Computed values

Crystal & Functional & Remark & Thermal conductivity at 300 K from Allen-Feldman theory [W/(m K)] & Thermal diffusivity κ/(ρc) at 300 K [mm²/s] \\
\hline
ZnGaSnOx glass (Zn:Ga:Sn = 40:30:30) & r2SCAN+rVV10 & a learned potential made the glass; this method failed its lab check; its conductivities tend to be low & 0.806 & 0.311 \\